First-principles data

HfSnTe4 (Cmc21) by rev-vdW-DF2 → unit cell volume (Z = 4) 753.1 Å³
scheelite-type BaWO$_4$ (I4$_1$/a) by B3LYP → unit cell volume 421.0 Å³, number of atoms in the cell 24, volume per atom 17.54 Å³
CaZnOS (P6$_3$mc) by PBE → unit cell volume 141.8 Å³, number of formula units Z 2
Sc$_2$InN$_3$ (P$\bar{3}$m1) by PET-OMat-S (machine-learned potential) → unit cell volume 72.14 Å³, number of atoms in the cell 6
Rb$_2$SrTa$_2$O$_7$ (I4/mmm) by r²SCAN → unit cell volume 361.0 Å³, number of atoms in the cell 24
CaOBr (C2/m) by rVV10 → unit cell volume 261.0 Å³, number of atoms in the cell 12
La$_2$Mn$_{17}$C$_2$ (C2/m) by PBE → unit cell volume 543.9 Å³, number of atoms in the cell 42
Mg$_2$SiSe$_4$ (Pnma) by r²SCANh → unit cell volume (Z = 4) 653.2 Å³
Hf$_3$N$_4$ (R$\bar{3}$m) by r²SCAN → unit cell volume (hexagonal axes, Z = 3) 252.0 Å³, volume per atom 12.00 Å³
Ti$_4$CuNi (P4/mmm) by r²SCAN → unit cell volume (6 atoms) 89.01 Å³, volume per atom 14.84 Å³
Pb$_2$RuNbO$_6$ (P4/mmm) by MACE-MPA-0 (machine-learned potential) → unit cell volume (Z = 1) 135.3 Å³
AlBP$_2$ (P$\bar{4}$m2) by PET-OMAD-S (machine-learned potential) → unit cell volume (Z = 1) 62.69 Å³
Fe$_3$Co$_3$Pd$_2$ (Fmmm) by PBEsol → unit cell volume 382.1 Å³, number of atoms in the cell 32
SrMg$_2$InSn (I4mm) by r²SCAN → unit cell volume (10 atoms) 279.5 Å³
YTaRhIrSb2 (No. 24) by r²SCAN → unit cell volume 510.0 Å³, number of formula units Z 4, volume per atom 21.25 Å³
Ba$_3$Si$_6$O$_{12}$N$_2$ (P$\bar{3}$) by r²SCAN → unit cell volume (Z = 1) 317.6 Å³, volume per atom 13.81 Å³
LaAg$_2$GeSi (I4mm) by r²SCAN → unit cell volume (10 atoms) 203.2 Å³
WNi$_7$ (I4/mmm) by PBEsol → unit cell volume (Z = 2) 175.3 Å³
RbKH$_2$Cl$_4$ (I422) by PBEsol → unit cell volume 392.1 Å³, number of formula units Z 2
BeSiN$_2$ (Cm) by r²SCAN → unit cell volume (24 atoms) 200.9 Å³, volume per atom 8.370 Å³
Hg$_4$Zn$_4$SeS$_3$Te$_4$ (Pm) by PET-MAD-S 1.6 (machine-learned potential) → unit cell volume 439.5 Å³, number of formula units Z 1
BaSnZr$_2$O$_6$ (Pmm2) by MACE-MPA-0 (machine-learned potential) → unit cell volume (Z = 1) 153.7 Å³, volume per atom 15.37 Å³
H (I4/mmm) by MACE-MPA-0+D3(BJ) (machine-learned potential) → unit cell volume 40.69 Å³, number of atoms in the cell 4, volume per atom 10.17 Å³
Sc$_8$Ni$_5$Si$_7$ (Amm2) by PBE → unit cell volume (Z = 2) 649.2 Å³
Sr2CoTaO6 (Fm-3m, no. 225) by r²SCAN+U → unit cell volume (Z = 4) 469.6 Å³
LaAsTe (P4/nmm) by AM05 → unit cell volume (6 atoms) 163.6 Å³
InGaB2P4 (P1) by PBEsol → unit cell volume 396.0 Å³, number of atoms in the cell 24, volume per atom 16.50 Å³
Hf$_2$GeS$_4$Se$_2$ (Cm) by vdW-DF → unit cell volume 461.0 Å³, number of formula units Z 2, volume per atom 25.61 Å³
SnGeO$_4$ (I$\bar{4}$m2) by r²SCAN → unit cell volume 143.9 Å³, number of formula units Z 2
CeFe3(BO3)4 (R32, no. 155) by r²SCAN+U → unit cell volume (hexagonal axes, Z = 3) 615.0 Å³
Y$_3$Lu$_3$Al$_2$O$_2$ (Fmmm) by HSE06 → unit cell volume 813.1 Å³, number of formula units Z 4, volume per atom 20.33 Å³
C$_4$H$_2$Cl$_2$N$_4$O$_3$ (P2$_1$/c) by r²SCAN+rVV10 → unit cell volume (Z = 4) 756.0 Å³